According to PET-MAD-S 1.6+D3(BJ) (machine-learned potential), Sn$_2$MgO$_3$ (C2/m) (-2% (001) biaxial strain) has an atomic volume of 16.0 Å³ per atom.